compound & symmetry & functional & result \\
\hline
trigonal AlSi$_{2}$Sr & P-3m1, no. 164 & DFT-r2SCAN & ε$_{2}$^inter(3 eV) 19; ε$_{2}$^inter(5 eV) 9.9 \\
tetragonal AgNi$_{4}$Zn$_{5}$ & P4/mmm, no. 123 & DFT-r2SCAN & bulk elastic modulus 149 GPa \\